Simulation summary

Formula	Space group	Functional	Computed smallest direct gap [eV]
Ca2ScSbO6	P4/mmm	DFT-HSE06	3.254